First-principles data

At the DFT-PBEsol level, Mn₃WB₈ (Fmmm) shows a unit cell volume (48 atoms) of 374.5 Å³.

At the DFT (LDA) level, NiAs-type titanium arsenide shows a unit cell volume of 66.83 Å³ and a number of atoms in the cell of 4.

According to DFT (r2SCAN), BaInAlSi (I4/mmm) has a cell volume V (16 atoms) of 484.2 Å³.

According to DFT (r2SCAN), Th4OsCSb2 (P-3m1) has a cell volume (Z = 1) of 217.6 Å³.

According to MACE-MPA-0 (machine-learned potential), MgPb₂TeO₆ (Fm-3m) has a unit-cell volume of 528.9 Å³ and a number of formula units Z of 4.

At the RPBE level, TiTaRuPt (Pmmm) shows a cell volume of 64.26 Å³, a number of formula units Z of 1 and a volume per atom of 16.06 Å³.

According to DFT-PBEsol, Li₂CaPd₂ (I4/mmm) has a unit-cell volume of 180.5 Å³ and a number of atoms in the cell of 10.

At the r²SCAN+SOC level, Pt₂RhCu₅ (I4/mmm) shows a conventional cell volume (Z = 2) of 205.3 Å³.

At the DFT (r2SCAN) level, CoNi₂Ge₂ (Pmma) shows a volume of the unit cell (Z = 2) of 126.0 Å³ and a volume per atom of 12.60 Å³.

According to DFT-PBEsol, Ti5MnIr6 (P2/m) (remark: not the ground state) has a volume of the conventional unit cell (Z = 1) of 172.5 Å³.

At the PET-MAD-S 1.6 (machine-learned potential) level, Cs2NaRhF6 (Fm-3m) shows a conventional cell volume (Z = 4) of 664.8 Å³.

At the DFT (r2SCAN) level, LaAgTiO₄ (P4/nmm) shows a volume of the unit cell of 186.9 Å³ and a number of atoms in the cell of 14.

At the DFT-PBEsol level, La2I5 (P21/m) shows a unit-cell volume (14 atoms) of 534.0 Å³.

At the SevenNet-0 (machine-learned potential) level, LaOH (F-43m) shows a unit cell volume (12 atoms) of 181.7 Å³ and a volume per atom of 15.14 Å³.

According to DFT-PBEsol, YAuS2 (R-3m) has a conventional cell volume (hexagonal axes) of 311.6 Å³ and a number of atoms in the cell of 12.

At the MACE-MPA-0 (machine-learned potential) level, Mg₂ZrSiO₆ (R3) shows a cell volume V (hexagonal axes) of 310.7 Å³, a number of atoms in the cell of 30 and a volume per atom of 10.36 Å³.